Computed values

Q: What does r2SCAN+rVV10 shifted to the HSE06 gap give for Tl2PtI4 [P4/mmm]?
A: The calculated absorption onset energy minus bandgap is 1.54 eV, the direct-transition absorption onset at α = 10 × 10⁴ cm⁻¹ is 3.49 eV, the α_dir(589 nm) is 0.030 per μm and the ideal solar cell efficiency η (thickness L = 0.5 μm, direct absorption) is 3.7 %.

Q: What does r²SCAN give for MgP [P4₂/mnm]?
A: The phonon cut-off frequency ν_max is 447 cm-1, the phonon band centre is 252 cm-1, the equivalent Debye temperature for the first phonon frequency moment is 484 K, the maximum phonon gap width Δω_max is 57 cm-1, the zero-point energy (ZPE) is 46.9 meV atom⁻¹ and the mass-specific isochoric heat capacity at 298 K is 0.787 kJ/(kg K).

Task: estimate the HSE result for IrRh2In3 [Cmmm] (remark: doubtful: it includes the strain energy of another functional's geometry).
Answer: enthalpy of formation -0.52 eV atom⁻¹

Q: What does r²SCAN give for K2WO4 [C2/m]?
A: The mass per unit volume is 4.24 g/cm3, the ΔE vs. competing phases is -105 meV atom⁻¹ and the E_coh is 5.38 eV atom⁻¹.
When it is measured, the density is 4.208 g/cm³ (monoclinic).